- CaEuSnCl6 [P312]: r²SCAN+rVV10 cell volume V (9 atoms) 263.1 Å³, volume per atom 29.23 Å³